Task: estimate the r²SCAN+rVV10 result for Pm-3m NbO(100) on Pmmn Cu3Al(021).
Answer: W_sep 3.29 J/m2, minimum distance across the interface d_min 2.50 angstrom and Φ(film) − Φ(substrate) -1.70 eV

Q: What does PBEsol+D3(BJ) give for Ge4Sn5SiC6 [#8] (remark: doubtful: it includes the strain energy of another functional's geometry)?
A: The ΔE_mix vs. Pm Ge2Si3C3 and Pm Ge2Sn3C3 is 12.97 meV atom⁻¹.

Q: What does r2SCAN meta-GGA give for the (111) surface of B2 RhGa [Pm-3m] (ending in Ga over Rh)?
A: The vacuum work function is 4.76 eV.

Task: estimate the r2SCAN meta-GGA result for TiGdGe [#129].
Answer: shear modulus of elasticity 58.0 GPa, elastic modulus 142 GPa, Poisson coefficient 0.23, mass per unit volume 7.17 g/cc, incompressibility K 86.8 GPa and universal anisotropy index A^U 0.46

Task: estimate the r²SCAN+rVV10 result for PaO2Br [#63].
Answer: formation energy per atom -3.25 eV per atom

Task: estimate the PET-OMat-S (machine-learned potential) result for BaAuGe [P-6m2].
Answer: softest optical mode frequency at q = 0 (negative if unstable) 54.76 cm⁻¹

Q: What does DFT-LDA give for InCo2Nb2 [#127]?
A: The calculated band-gap energy is 0.00 eV.

Task: estimate the r2SCAN meta-GGA result for NbTaMgBa3O9 [#156] (T/K = 600).
Answer: phonon frequency below which 50% of the heat is carried for a grain size of 100 nm 78 cm⁻¹ and phonon frequency below which 90% of the heat is carried for a grain size of 100 nm 338 cm⁻¹

Task: estimate the r2SCAN meta-GGA result for NiPrGe [#62].
Answer: shear modulus of elasticity 38.0 GPa, elastic modulus 96.6 GPa, Poisson coefficient 0.27, mass per unit volume 7.77 g/cc and incompressibility K 63.6 GPa

Task: estimate the r2SCAN meta-GGA result for Mn5CuLiTe8 [#156] (wavelength: 633, thickness: 10).
Answer: minimum plasma frequency over polarization directions 1.21 eV, second-highest principal plasma energy divided by the highest 1, reflectivity R(λ = 633 nm) 27 %, plasmonic quality factor −ε1/ε2 at 633 nm 0.00, CIELAB lightness 60 and red–green coordinate a* 0.00

Task: estimate the r2SCAN meta-GGA result for RuNiYSi2 [#119] (remark: metallic, and in good metals electrons carry most of the heat).
Answer: K/G 1.68, longitudinal wave speed cL 6.57 km s⁻¹, vt 3.79 km s⁻¹, Debye velocity 4.20 km s⁻¹, Debye temperature 501 K and minimal lattice thermal conductivity (k_min) 1.3 W/mK

Q: What does r2SCAN meta-GGA give for Er4BaLi2Te6 [#160]?
A: The formation energy per atom is -1.46 eV per atom.

Q: What does r²SCAN+U give for inverse spinel nickel gallate [#74]?
A: The linear strain along a (%) per 1% increase in volume is 0.36, the percentage b-axis strain at 1% volumetric strain is 0.33 and the linear strain along c (%) per 1% increase in volume is 0.31.

Task: estimate the PET-OMAD-S (machine-learned potential) result for Hf3WC4 [Pm-3m] (remark: without LO-TO splitting).
Answer: highest optical phonon frequency at Γ 599 cm⁻¹

Q: What does HSEsol give for AgSbS [#12] (at 1.5 GPa)?
A: The average volume per atom is 22.7 A^3/atom.

Task: estimate the r2SCAN meta-GGA result for Co4HfSc [#216].
Answer: mass per unit volume 9.36 g/cc

Task: estimate the r²SCAN+rVV10 result for BiPd2Sr2 [#15].
Answer: first-neighbor distance r(Pd–Pd) 2.74 angstrom, shortest Pd–Bi bond length 2.83 angstrom and shortest Sr–Pd bond length 3.12 angstrom

Task: estimate the r²SCAN+rVV10 result for Mo2C(101) [Pbcn] on BaH2(001) [Pnma].
Answer: minimum distance across the interface d_min 1.82 angstrom and interfacial dipole 3.02 eV

Q: What does the study of adsorption in HSE06+D4 (starting from r²SCAN+rVV10's structures) give for a (10-10)-oriented surface of ThLi2I6 [#163] (slab: large)?
A: The ΔE_ads(CO) at the HSE06-D4 level is -0.37 eV.

Q: What does DD-RSH-CAM give for Zn2SSe [#156]?
A: The calculated minimum direct band gap is 3.136 eV.

Q: What does r²SCAN+rVV10 give for CdS(110) [F-43m] on InGaP2(100) [P-4m2] [zincblende (110)]?
A: The W_sep is 1.50 J/m2, the closest atomic contact across the interface is 2.35 angstrom and the interfacial dipole is -0.12 eV.

Q: What does r²SCAN+rVV10 with HSE06 band edges give for a substitutional Cl impurity at the O site (Cl_{O}) in C14H11LiO4 [#2] (crystallographic site 2i, (x, y, z) = (0.34, 0.28, 0.1))?
A: The N_unpaired (q = +1) is 0.00, the N_unpaired (q = 0) is 1 and the N_unpaired (q = -1) is 0.00.

Q: What does DFT (PBEsol) give for AlLa4Mg [#123]?
A: The softest optical mode frequency at q = 0 (negative if unstable) is 36.56 cm⁻¹.

Q: What does r²SCAN+rVV10 give for Na3InPa2Te6 [C2/m]?
A: The calculated minimum direct energy gap is 0.40 eV and the calculated E_gap with SO coupling is 0.30 eV.